First-principles data

Within r²SCAN+rVV10, cubic FeRh(110)/cubic SrHg(100) is found to have an ideal work of separation of 2.24 J m-2, a shortest distance across the interface of 2.60 angstrom and a contact potential across the interface of 0.904 eV.
Within WC, Y$_3$Pd$_2$Al (P4/mmm, No. 123) (remark: doubtful: it includes the strain energy of another functional's geometry) is found to have an enthalpy of formation of -0.74 eV/atom.
Within AFQMC on cohesion (with the RPA's size correction), SrAg$_2$S$_2$ (P$\bar{3}$m1, No. 164) is found to have an E$_{coh}$ (AFQMC) of 3.70 eV/atom and a relative correlation contribution to the cohesive energy of 40 %.
Within r²SCAN+rVV10, BaAl2Cl8 (P2/c) is found to have an average on-site harmonic force constant for barium of 71 N/m, an average on-site harmonic force constant for aluminum of 269 N/m and an average on-site harmonic force constant for chlorine of 93 N/m.
RbScO$_2$ (P6$_3$/mmc, No. 194) was studied in r²SCAN shifted to the HSE06 gap, where its ordinary-ray index of refraction at a wavelength of 589 nm equals 1.95 and its refractive index for 589 nm light polarised parallel to the c-axis equals 1.87.
Within hybrid DFT (HSE06), CdBe$_4$SSe$_4$ (I$\bar{4}$m2, No. 119) is found to have a calculated energy gap of 3.21 eV.
Within DFT (r2SCAN), NaInSe$_2$ (R$\bar{3}$m, No. 166) is found to have a bulk modulus B of 44 GPa.
Within DFT (r2SCAN), Ca$_3$Rh(CN)$_3$ (P6$_3$/m, No. 176) (at 300 K) is found to have a median group speed of heat-conducting phonon modes of 2.7 km s⁻¹.
Within r²SCAN+rVV10, C49 ZrSi$_2$(021)/orthorhombic HfSi$_2$(021) is found to have an ideal work of separation of 3.40 J m-2, a shortest distance across the interface of 2.39 angstrom and a contact potential across the interface of -0.0294 eV.
non-crystalline Al$_{31.8}$Si$_{7.7}$Ba$_{3.4}$O$_{37.6}$N$_{19.4}$ was studied in r²SCAN+rVV10 (remark: a learned potential made the glass), where its mass density (ρ) equals 3.28 g/cm³.
rubidium hexachloroantimonate(V) (C2/c, No. 15) was studied in r²SCAN+rVV10, where its zz component of the Rb electric-field-gradient tensor in its principal axis system equals -0.70 ×10²¹ V/m², its asymmetry parameter η of the Rb EFG tensor equals 0.31, its absolute value of eQV_zz/h at the rubidium nucleus equals 2.26 MHz, its position of the highest-frequency peak in the rubidium NQR spectrum equals 1.15 MHz, its zz component of the Sb electric-field-gradient tensor in its principal axis system equals 1.30 ×10²¹ V/m² and its asymmetry parameter η of the Sb EFG tensor equals 0.75.
Within r²SCAN with HSE06's shift, non-crystalline arsenic-tellurium-selenium-sulfur (17 at.% As, 13 at.% Te, 58 at.% Se and 12 at.% S) (remark: a learned potential made the glass) is found to have a refractive index n at λ = 1550 nm of 2.937.
Within r²SCAN+rVV10, Cs$_5$AgBi$_2$ (R$\bar{3}$m, No. 166) is found to have an average Bader volume of Cs of 42.5 Å^3, an average Bader volume of Ag of 35.1 Å^3 and an average Bader volume of Bi of 62.9 Å^3.
Within r²SCAN+U+rVV10, RbHgMnBr$_5$ (C2/c, No. 15) is found to have a 4p orbital population per Br atom (occupied states) of 5.6 and a barycentre of the filled part of the Br 4p band referenced to the valence band edge E$_v$ of -1.54 eV.
KMnF$_4$·H$_2$O (C2/c, No. 15) was studied in r²SCAN+U, where its ΔE$_{hull}$ equals 3 meV/atom and its calculated density equals 2.93 g/cm³.
non-crystalline La$_{17.8}$Ti$_{8.3}$Zr$_{5.8}$Hf$_{4.4}$O$_{63.7}$ was studied in r²SCAN+rVV10 (remark: a learned potential made the glass; this method failed its lab check; its conductivities tend to be low), where its 600 K thermal conductivity by the Allen-Feldman (AF) method equals 0.921 W/m-K.
Free holes in MgCd$_3$O$_4$ (Cmmm, No. 65) was studied in HSE06 with spin–orbit coupling, where its peak relaxation-time-normalized power factor at room temperature equals 54 ×10¹⁰ W/(m K² s), its peak relaxation-time-normalized power factor at 600 K equals 110 ×10¹⁰ W/(m K² s) and its peak relaxation-time-normalized power factor at 900 K equals 160 ×10¹⁰ W/(m K² s).
Rb$_2$CdPuSe$_4$ (P2/m, No. 10) was studied in r²SCAN+rVV10, where its calculated E$_g$^dir equals 0.72 eV.
Within DFT (r2SCAN), Ta4MnCo (I422) is found to have a site-projected magnetic moment of Ta of -0.12 μ_B, a site-projected magnetic moment of Mn of 2.16 μ_B and a site-projected magnetic moment of Co of 0.55 μ_B.
Within r²SCAN shifted to the HSE06 gap, RbZn$_4$P$_3$ (P4/mmm, No. 123) is found to have a calculated absorption onset relative to the band gap of 1.30 eV, a direct-transition absorption onset at α = 10 × 10⁴ cm⁻¹ of 3.14 eV, an α$_{dir}$(589 nm) of 0.55 per μm and an ideal solar cell efficiency η (thickness L = 0.5 μm, direct absorption) of 12.7 %.
Ag4In3Sn (Pmm2) was studied in DFT (r2SCAN), where its 4d orbital population per Ag atom (occupied states) equals 9.8, its centroid of the occupied Ag 4d PDOS (E$_F$ = 0) equals -5.30 eV, its 5s orbital population per In atom (occupied states) equals 1.4, its centroid of the occupied In 5s PDOS (E$_F$ = 0) equals -5.11 eV, its 5p orbital population per In atom (occupied states) equals 2.1 and its centroid of the occupied In 5p PDOS (E$_F$ = 0) equals -3.35 eV.
Nb$_{14}$WMn (P4/mmm, No. 123) was studied in DFT (r2SCAN), where its bulk modulus B equals 168 GPa.
B$_4$PAsBiSb (Pm, No. 6) was studied in PET-OMAD-S (machine-learned potential), where its mean atomic volume equals 15.6 A^3/atom.
Within DFT (r2SCAN), LaAg$_3$ (Pmmn, No. 59) is found to have an Im ε$_{inter}$ at ħω = 0.5 eV of 69, an Im ε$_{inter}$ at ħω = 0.75 eV of 52, an Im ε$_{inter}$ at ħω = 1 eV of 44, an Im ε$_{inter}$ at ħω = 1.25 eV of 32, an Im ε$_{inter}$ at ħω = 1.5 eV of 22 and an Im ε$_{inter}$ at ħω = 2 eV of 10.
AgMg$_2$AlSe$_4$ (I$\bar{4}$2m, No. 121) was studied in hybrid DFT (HSE06), where its p-type Fermi surface complexity factor calculated with the HSE06 hybrid functional equals 2.8, its hole mass m$_h$ along the lowest-mass direction with the HSE06 hybrid functional equals 1.81 m0, its m$_h$* in the heaviest direction (HSE06) equals 2.81 m0, its minimum vertical separation between the two highest valence bands near the VBM (HSE06) equals 0.10 eV, its assured hole Fermi surface complexity factor (HSE06) equals 1.1 and its assured m*$_{DOS}$,h (HSE06) equals 1.63 m0.
Fm-3m KI(100) on Fd-3m Si(100) was studied in r²SCAN+rVV10, where its ideal work of separation equals 0.272 J m-2, its shortest distance across the interface equals 2.66 angstrom and its dipole-induced potential shift at the interface equals -1.09 eV.
Lu$_{10}$CuAu (I4/mmm, No. 139) (-1.2% uniaxial strain along [001]) was studied in DFT (PBEsol), where its N(E) within ~0.4 eV of E$_F$ equals 1.250 states/eV per atom, its strain-induced change in total energy equals 0.708 meV/atom and its axial stress under uniaxial loading (tensile positive) equals -0.626 GPa.
Sc$_5$RuCu$_4$ (P4/mmm, No. 123) was studied in DFT (r2SCAN), where its average Bader volume of Sc equals 11.3 Å^3, its average Bader volume of Ru equals 24.0 Å^3 and its average Bader volume of Cu equals 22.0 Å^3.
Within r²SCAN+rVV10, Os(0001) bonded to Sr-ended SrHfO$_3$(010) (remark: this method failed a lab check: a work of adhesion's change between two substrates) is found to have an ideal work of separation of 0.95 J m-2, a W$_{ad}$ (capped at 2γ_metal) of 0.95 J m-2 and a contact angle θ of 138 degrees.
AcPuO$_5$ (Immm, No. 71) was studied in DFT (r2SCAN), where its electron effective mass for density of states calculations equals 5.3 m0, its N$_C$ (300 K) equals 3.1e+20 cm^-3, its splitting between the lowest CB and the next like-spin CB equals 0.19 eV, its hole mass equals 2.0 m0, its hole density-of-states effective mass equals 2.9 m0 and its hole effective density of states (Nv) at room temperature equals 1.2e+20 cm^-3.
Ca2Mg2AsTe2Cl (Imm2) was studied in DFT (LDA), where its calculated minimum vertical band gap equals 1.317 eV.
TlCu$_5$V$_3$O$_{13}$ (P$\bar{1}$, No. 2) was studied in r²SCAN+U, where its average net Bader charge per Tl atom equals 0.84 e, its average net Bader charge per Cu atom equals 1.28 e, its average net Bader charge per V atom equals 2.27 e and its average net Bader charge per O atom equals -1.08 e.